Nb3Au2 (I4/mmm), -1.5% uniaxial strain along [100] / DFT (PBEsol) / lowest zone-center optical phonon frequency (negative if imaginary) 95.71 cm^-1